amorphous 44.9La2O3–55.1HfO2 (mol%) was studied in r²SCAN (remark: a learned potential made the glass), where its static dielectric constant equals 23.1.
Within r²SCAN, Mn3FeP4 (manganese iron phosphide) (Pm) is found to have a states at the Fermi level per eV per atom of its element (Mn 3d) of 0.60, a states at the Fermi level per eV per atom of its element (Fe 3d) of 0.53 and a states at the Fermi level per eV per atom of its element (P 3p) of 0.089.
intermetallic SrPtGa2 (Cmcm) was studied in r²SCAN, where its unscreened plasma energy of free electrons equals 4.46 eV, its least unscreened plasma energy over polarisations equals 3.65 eV, its lowest plasmon equals 12.71 eV, its plasmonic quality −ε1/ε2 at 633 nm equals 0.45, its sunlight absorbed by an opaque piece equals 41 % and its daylight through a 10 nm film equals 36 %.
The C-S pair (C_O–S_O) in α-quartz SiO2 (P3_221) was studied in r²SCAN (remark: C_O–S_O(+3) may not be converged), where its binding energy (positive if they attract) (C_O(+2) + S_O(+1) → C_O–S_O(+3)) equals 0.86 eV.